formula & space group & method & result \\
\hline
AuCu$_3$La$_2$ & Fmmm & r2SCAN & plasma energy ħω_p 4.52 eV; root-mean-square Fermi velocity 5.38 ×10⁵ m/s; product of resistivity and mean free path 13.7 ×10⁻¹⁶ Ω m²; minimum plasma energy ħω_p 3.80 eV; largest principal value of ω$_p$ 4.97 eV; figure of merit ρλ along the optimal transport axis 11.7 ×10⁻¹⁶ Ω m² \\
GaCuSrGe$_2$ & I-4m2 & r2SCAN & plasma energy ħω_p 3.20 eV; root-mean-square Fermi velocity 6.38 ×10⁵ m/s; product of resistivity and mean free path 33.3 ×10⁻¹⁶ Ω m²; minimum plasma energy ħω_p 2.81 eV; largest principal value of ω$_p$ 3.37 eV; figure of merit ρλ along the optimal transport axis 30.5 ×10⁻¹⁶ Ω m² \\
PtFe$_2$V & P4/mmm & r2SCAN & plasma energy ħω_p 4.39 eV; root-mean-square Fermi velocity 3.94 ×10⁵ m/s; product of resistivity and mean free path 11.3 ×10⁻¹⁶ Ω m²; minimum plasma energy ħω_p 4.08 eV; largest principal value of ω$_p$ 4.54 eV; figure of merit ρλ along the optimal transport axis 10.2 ×10⁻¹⁶ Ω m² \\
Sn$_2$ZnMgBa & I-4m2 & r2SCAN & plasma energy ħω_p 2.23 eV; root-mean-square Fermi velocity 5.47 ×10⁵ m/s; product of resistivity and mean free path 57.3 ×10⁻¹⁶ Ω m²; minimum plasma energy ħω_p 1.94 eV; largest principal value of ω$_p$ 2.37 eV; figure of merit ρλ along the optimal transport axis 53.3 ×10⁻¹⁶ Ω m² \\
Cr$_2$La$_2$Si$_2$N & C2/m & r2SCAN & plasma energy ħω_p 1.63 eV; root-mean-square Fermi velocity 3.10 ×10⁵ m/s; product of resistivity and mean free path 57.9 ×10⁻¹⁶ Ω m²; minimum plasma energy ħω_p 0.75 eV; largest principal value of ω$_p$ 2.59 eV; figure of merit ρλ along the optimal transport axis 23.0 ×10⁻¹⁶ Ω m² \\
MgPtSn2 & Cmcm & r2SCAN & plasma energy ħω_p 4.59 eV; root-mean-square Fermi velocity 7.52 ×10⁵ m/s; product of resistivity and mean free path 19.0 ×10⁻¹⁶ Ω m²; minimum plasma energy ħω_p 4.34 eV; largest principal value of ω$_p$ 5.04 eV; figure of merit ρλ along the optimal transport axis 16.3 ×10⁻¹⁶ Ω m² \\
SnCo$_2$Ti$_2$ & R-3m & r2SCAN & plasma energy ħω_p 3.41 eV; root-mean-square Fermi velocity 3.26 ×10⁵ m/s; product of resistivity and mean free path 14.5 ×10⁻¹⁶ Ω m²; minimum plasma energy ħω_p 3.29 eV; largest principal value of ω$_p$ 3.48 eV; figure of merit ρλ along the optimal transport axis 13.4 ×10⁻¹⁶ Ω m² \\
PtZr$_2$P & P2$_1$/m & r2SCAN & plasma energy ħω_p 2.93 eV; root-mean-square Fermi velocity 3.70 ×10⁵ m/s; product of resistivity and mean free path 23.5 ×10⁻¹⁶ Ω m²; minimum plasma energy ħω_p 1.90 eV; largest principal value of ω$_p$ 4.14 eV; figure of merit ρλ along the optimal transport axis 13.1 ×10⁻¹⁶ Ω m² \\
GaPtMn$_2$ & P4/mmm & r2SCAN & plasma energy ħω_p 2.99 eV; root-mean-square Fermi velocity 3.55 ×10⁵ m/s; product of resistivity and mean free path 21.2 ×10⁻¹⁶ Ω m²; minimum plasma energy ħω_p 2.85 eV; largest principal value of ω$_p$ 3.27 eV; figure of merit ρλ along the optimal transport axis 16.7 ×10⁻¹⁶ Ω m² \\
Cu$_4$PtY & F-43m & r2SCAN & plasma energy ħω_p 4.52 eV; root-mean-square Fermi velocity 3.97 ×10⁵ m/s; product of resistivity and mean free path 11.6 ×10⁻¹⁶ Ω m² \\
AuRu$_3$La$_6$ & P2$_1$/m & r2SCAN & plasma energy ħω_p 1.93 eV; root-mean-square Fermi velocity 2.52 ×10⁵ m/s; product of resistivity and mean free path 36.3 ×10⁻¹⁶ Ω m²; minimum plasma energy ħω_p 1.84 eV; largest principal value of ω$_p$ 2.09 eV; figure of merit ρλ along the optimal transport axis 31.3 ×10⁻¹⁶ Ω m² \\
Ga & Cmcm & r2SCAN & plasma energy ħω_p 10.65 eV; root-mean-square Fermi velocity 16.0 ×10⁵ m/s; product of resistivity and mean free path 7.25 ×10⁻¹⁶ Ω m²; minimum plasma energy ħω_p 9.63 eV; largest principal value of ω$_p$ 12.12 eV; figure of merit ρλ along the optimal transport axis 5.66 ×10⁻¹⁶ Ω m² \\